First-principles data

When sodium fluoroborate (NaBF$_{4}$) (space group I4$_{1}$/a) is calculated with HSE06 hybrid DFT, the volume of the unit cell (Z = 4) is 272.2 Å³.
When HfTi$_{2}$AlB (space group P4/mmm) is calculated with r2SCAN+SOC, the volume of the unit cell (5 atoms) is 82.54 Å³.
We ran GGA-PBEsol on Mg$_{2}$CuAlSe$_{4}$ (space group I$\bar{4}$2m) and found that its volume of the unit cell (16 atoms) is 378.4 Å³.
We ran r2SCAN meta-GGA on Li4Si2Se5S (space group Cm) and found that its volume of the unit cell (24 atoms) is 540.9 Å³.